Computed values

Within PET-MAD-S 1.6 (machine-learned potential), AlCaGaPt₂ in P4/nmm, no. 129 is found to have a cell volume (Z = 2) of 186.5 Å³.

Within PET-OMAD-S (machine-learned potential), Ge3C in P-4m2 is found to have a cell volume of 67.18 Å³ and a number of atoms in the cell of 4.

Within SOGGA, Lu6TeS12 in R-3 is found to have a cell volume (hexagonal axes, 57 atoms) of 1240 Å³.

Within DFT (r2SCAN), Al₂Ga₃InN₆ in R3, no. 146 is found to have a cell volume (hexagonal axes, Z = 3) of 420.5 Å³.

CuNi₁₁Se₂Sn₂Te₂ in P4mm, no. 99 was studied in DFT (r2SCAN), where its cell volume (18 atoms) equals 265.5 Å³.

Within HSEsol, Cd₂MgO₆W in R3, no. 146 is found to have a cell volume (hexagonal axes, 30 atoms) of 357.9 Å³ and a volume per atom of 11.93 Å³.

Within r2SCAN+U, TiO2 in C2/m is found to have a cell volume of 562.1 Å³, a number of formula units Z of 16 and a volume per atom of 11.71 Å³.

Within DFT (PBEsol), Ge₂Sc₂Te₅ in Cm, no. 8 is found to have a cell volume (18 atoms) of 501.1 Å³.

Within PET-OMat-S (machine-learned potential), Al₃Cu₂Pt in P4/mmm, no. 123 is found to have a cell volume of 83.20 Å³ and a number of formula units Z of 1.

CN₂Zn in I-42d, no. 122 was studied in DFT (r2SCAN), where its cell volume equals 418.6 Å³, its number of atoms in the cell equals 32 and its volume per atom equals 13.08 Å³.

Within DFT (PBEsol), As₃Ga₃InP in Amm2, no. 38 is found to have a cell volume of 373.5 Å³, a number of formula units Z of 2 and a volume per atom of 23.34 Å³.

Fe₃Ni₂Pd₂ in P-1, no. 2 was studied in DFT (r2SCAN), where its cell volume equals 88.07 Å³, its number of atoms in the cell equals 7 and its volume per atom equals 12.58 Å³.

In4Al3N7 in R3m was studied in hybrid DFT (HSE06), where its cell volume (hexagonal axes, 42 atoms) equals 555.7 Å³.

ReSi in P2₁3, no. 198 was studied in revPBE, where its cell volume (Z = 4) equals 111.4 Å³.

VRuRh4 in P2/m was studied in hybrid DFT (HSE06), where its cell volume equals 79.87 Å³, its number of formula units Z equals 1 and its volume per atom equals 13.31 Å³.

Al₂GaN₄Sc in Pm, no. 6 was studied in mBEEF, where its cell volume equals 92.31 Å³ and its number of formula units Z equals 1.